First-principles data

Na₂Mn₂GeS₆ (C2/m)
functional: r2SCAN
electron band mass: 3.20 m_0

K4Mo3O7(O2)4·2H2O (P-1)
functional: r2SCAN
electron band mass: 38.00 m_0

Y₃O₃Te (R-3)
functional: r2SCAN
electron band mass: 0.73 m_0

KB₃S₅ (P1)
functional: r²SCAN+D3(BJ)
electron band mass: 1.02 m_0

perovskite YCrO₃
functional: r²SCAN+rVV10
remark: not the ground state; doubtful: the result may have an error that comes from the set-up or the analysis
electron band mass: 1.59 m_0

CdHfO₃ (R-3), on the lattice of ZnHfO3
functional: r2SCAN
electron band mass: 0.49 m_0

Ba2CaB2Te2Se4 (P-1)
functional: HLE16
remark: doubtful
electron band mass: 1.46 m_0

Ca₃PbS₄ (P4/mmm)
functional: TASK
electron band mass: 0.22 m_0